Computed values

| Compound | Space group | Theory | Remark | Result |
|---|---|---|---|---|
| Hf5Sn2Te2S10 | C2/m | r2SCAN+rVV10 | - | unit cell volume 943.9 Å³; number of formula units Z 2; volume per atom 24.84 Å³ |
| ZrSiO4 | Cmmm | SevenNet-0 (machine-learned potential) | - | conventional cell volume (12 atoms) 126.3 Å³; volume per atom 10.52 Å³ |
| SrSb3Se6 | P2_1/m | r2SCAN+rVV10 | - | unit cell volume 560.8 Å³; number of formula units Z 2; volume per atom 28.04 Å³ |
| Co2BC | Amm2 | DFT-r2SCAN | - | volume of the conventional unit cell (8 atoms) 62.24 Å³; volume per atom 7.780 Å³ |
| CsCo2S4 | I4/m | DFT-r2SCAN | - | volume of the unit cell 352.0 Å³; number of formula units Z 2; volume per atom 25.14 Å³ |
| Mo | Im-3m | r2SCAN+rVV10 | - | unit cell volume (2 atoms) 31.19 Å³ |
| B8NAs4Sb3 | P3m1 | PET-OMat-S (machine-learned potential) | - | conventional cell volume 236.4 Å³; number of atoms in the cell 16 |
| C7H11N3O2S | P-1 | r2SCAN+rVV10 | - | unit cell volume 426.7 Å³; number of atoms in the cell 48 |
| Si3GeSn2 | I-4m2 | DFT-r2SCAN | - | unit cell volume 301.9 Å³; number of formula units Z 2 |
| AgAu2Cu9 | P-3m1 | DFT-PBEsol | - | cell volume V (Z = 1) 153.2 Å³ |
| HfZr2PdNi3P4 | Pm | DFT-PBEsol | - | cell volume V 163.0 Å³; number of atoms in the cell 11 |
| orthorhombic InS | Pnnm | r2SCAN+rVV10 | - | cell volume V 189.3 Å³; number of formula units Z 4; volume per atom 23.66 Å³ |
| Mn2WF7 | C2/m | r2SCAN+U | - | unit cell volume 313.0 Å³; number of formula units Z 2 |
| KAuTe2 | C2/m | HSEsol | - | cell volume V 291.9 Å³; number of formula units Z 2 |
| Ti5Mo3 | P4/mmm | PET-OMAD-S (machine-learned potential) | - | volume of the conventional unit cell 125.8 Å³; number of formula units Z 1; volume per atom 15.73 Å³ |
| Ba24Mn7SiO40 | I-4m2 | DFT-HSE06 | - | cell volume V (144 atoms) 2477 Å³ |
| BaCaMgCd6P6 | P312 | DFT-r2SCAN | - | volume of the unit cell 346.5 Å³; number of formula units Z 1; volume per atom 23.10 Å³ |
| MgZn2WN4 | I-42m | SOGGA | - | conventional cell volume (16 atoms) 195.7 Å³ |
| Ca3P2As4Cl4 | P3m1 | rev-vdW-DF2 | - | conventional cell volume (Z = 1) 308.5 Å³ |
| AgTaI6 | C2/m | PET-OMat-S+D3(BJ) (machine-learned potential) | - | cell volume (16 atoms) 573.6 Å³; volume per atom 35.85 Å³ |
| CaUSi4 | Pmma | DFT-PBEsol | not the ground state | cell volume V 218.9 Å³; number of atoms in the cell 12 |
| Na3Sc3CrTe8 | R-3m | r2SCAN+rVV10 | - | conventional cell volume (hexagonal axes, 45 atoms) 1316 Å³ |
| CsRbWO4 | P-3m1 | DFT-r2SCAN | - | unit cell volume (14 atoms) 328.3 Å³ |
| Ga2NP | R3m | DFT-PBE | - | unit cell volume (hexagonal axes) 194.0 Å³; number of formula units Z 3 |
| YGa2Al3N6 | Cm | MACE-MPA-0 (machine-learned potential) | - | unit cell volume 289.2 Å³; number of formula units Z 2 |
| NiFe | Pmmn | DFT-PBEsol | - | unit cell volume 43.22 Å³; number of formula units Z 2; volume per atom 10.81 Å³ |
| Rb2USi4O12 | P-1 | DFT-r2SCAN | - | volume of the conventional unit cell (38 atoms) 597.4 Å³ |
| GeSSe | Cmmm | r2SCAN+D3(BJ) | - | cell volume V (12 atoms) 310.8 Å³; volume per atom 25.90 Å³ |
| BaRh3Ga2 | P6/mmm | DFT-r2SCAN | - | volume of the unit cell 109.8 Å³; number of atoms in the cell 6 |
| PtRh | R-3m | MACE-MPA-0 (machine-learned potential) | - | cell volume (hexagonal axes, 6 atoms) 89.19 Å³ |
| Na2HfF6 | P-31m | MS-B86bl | - | conventional cell volume (Z = 1) 132.6 Å³; volume per atom 14.73 Å³ |
| orthorhombic PdS2 | Pbca | rVV10 | - | volume of the conventional unit cell (12 atoms) 237.8 Å³ |